According to HSE06 hybrid DFT, Tl4As3Bi (space group P-43m) has a wavenumber of the lowest-lying optical phonon at the Brillouin zone centre (negative if imaginary) of 22.48 cm-1.
At the HSE06 hybrid DFT level, In4N2PSb (space group P3m1) shows a wavenumber of the lowest-lying optical phonon at the Brillouin zone centre (negative if imaginary) of 27.79 cm-1.
According to DFT (PBEsol), Mg2Cd4ZnTe7 (space group R3m) has a wavenumber of the lowest-lying optical phonon at the Brillouin zone centre (negative if imaginary) of 16.75 cm-1.
At the SevenNet-0+D3(BJ) (machine-learned potential) level, In2NP (space group P3m1) shows a wavenumber of the lowest-lying optical phonon at the Brillouin zone centre (negative if imaginary) of 20.71 cm-1.